According to r²SCAN+rVV10 with HSE06 band edges, the Se_Br defect in InBa3Se4Br (I4/mcm) has a ZPL energy for electron capture by the 0 charge state of 2.41 eV, a relaxation energy E_rel (electron capture, initial charge 0) of 0.61 eV, an average phonon energy ⟨ħω⟩ for electron trapping at a defect of charge 0 of 12 meV, a HR factor S, lower limit (e⁻ capture, charge state 0) of 49.7, a classical electron capture barrier for charge state 0 of 1.34 eV and a PL peak position for radiative electron capture by the 0 charge state of 1.80 eV.
According to r²SCAN with HSE06 band edges, the Si_Ga defect in GaAg2YS4 (P1) (1a (0.97, 0.58, 0.57)) has a ZPL for capture of a valence-band hole (initial charge state -1) of 1.17 eV, a reorganization energy for hole capture by the q = -1 defect of 0.67 eV, a mean phonon energy ħω for hole capture at q = -1 of 17 meV, a lower-bound estimate of the Huang–Rhys parameter S for hole trapping in charge state -1 of 39.8, a classical barrier height Eb for nonradiative h⁺ capture at q = -1 of 0.09 eV and a luminescence peak if a centre of charge -1 captures a hole radiatively of 0.49 eV.